First-principles data

La3AuSiSe7 (P63) by r2SCAN+rVV10 and r2SCAN → dimensionless Fröhlich coupling strength for electrons 1.34, Eb (electron polaron) 32 meV, conduction-band polaron mass 1.0 m₀, αh 1.56, hole polaron binding energy 37 meV, polaron-renormalized hole effective mass 1.3 m₀
monoclinic As2Se3 (P21/c) by r2SCAN+rVV10 and r2SCAN → dimensionless Fröhlich coupling strength for electrons 0.535, Eb (electron polaron) 12 meV, conduction-band polaron mass 0.79 m₀, αh 0.628, hole polaron binding energy 13 meV, polaron-renormalized hole effective mass 0.93 m₀
MgNH (No. 175) by r2SCAN → dimensionless Fröhlich coupling strength for electrons 1.68, Eb (electron polaron) 114 meV, conduction-band polaron mass 0.54 m₀, αh 5.64, average LO phonon energy 66 meV
AlSiTe (No. 166) by r2SCAN+rVV10 and r2SCAN → dimensionless Fröhlich coupling strength for electrons 0.246, Eb (electron polaron) 9.2 meV, conduction-band polaron mass 0.74 m₀, αh 0.205, hole polaron binding energy 7.6 meV, polaron-renormalized hole effective mass 0.38 m₀